DFT results

1. tetragonal Hf2SiP3 [P-4m2, No. 115]: GGA-PBEsol unit-cell volume 95.72 Å³, number of formula units Z 1